* sodium orthoplumbate (space group P$\bar{1}$), O self-interstitial (O$_{\mathrm{i}}$): r²SCAN with HSE06 band edges unpaired-electron count n$_{unp}$ at a net charge of +1 1, unpaired-electron count n$_{unp}$ at a net charge of 0 0.00, unpaired-electron count n$_{unp}$ at a net charge of -1 1